First-principles data

Cr2BrCl2F [Pm] by r2SCAN+rVV10 → exfoliation energy per unit area 9.7 meV/Å^2
AsTe$_{3}$ [C2] by r2SCAN+rVV10 → exfoliation energy per unit area 26.2 meV/Å^2, exfoliation energy without dispersion correction 11.0 meV/Å^2
ZrH$_{4}$Si$_{2}$O$_{4}$ [P$\bar{4}$m2] by r2SCAN+D4 → exfoliation energy per unit area 10.7 meV/Å^2
TeSe$_{2}$ [C2/m] by r2SCAN+D4 → exfoliation energy per unit area 16.7 meV/Å^2
GaTeCl [Pnnm] by r2SCAN+rVV10 → exfoliation energy per unit area 15.4 meV/Å^2
Mo$_{2}$TeO$_{8}$ [P$\bar{3}$m1] by r2SCAN+D4 → exfoliation energy per unit area 26.3 meV/Å^2
magnesium aluminum telluride (MgAl$_{2}$Te$_{4}$) [R$\bar{3}$m] by r2SCAN+rVV10 → exfoliation energy per unit area 13.8 meV/Å^2
lithium magnesium chloride (LiMgCl$_{3}$) [P$\bar{3}$1m] by r2SCAN+rVV10 → exfoliation energy per unit area 14.0 meV/Å^2
ScSeCl [P3m1] by rev-vdW-DF2 → exfoliation energy per unit area 15.6 meV/Å^2
FeIBr [P2221] by r2SCAN+rVV10 → exfoliation energy per unit area 12.5 meV/Å^2, exfoliation energy without dispersion correction 2.6 meV/Å^2
Sn$_{3}$O$_{4}$ (tritin tetroxide) [C2/m] by r2SCAN+rVV10 → exfoliation energy per unit area 24.5 meV/Å^2
CaI3(SCN) [Pmn21] by r2SCAN+rVV10 → exfoliation energy per unit area 13.8 meV/Å^2
TiNI (titanium nitride iodide) [Pca2$_{1}$] by r2SCAN+rVV10 → exfoliation energy per unit area 14.0 meV/Å^2
PdICl [Pc] by r2SCAN+rVV10 → exfoliation energy per unit area 19.5 meV/Å^2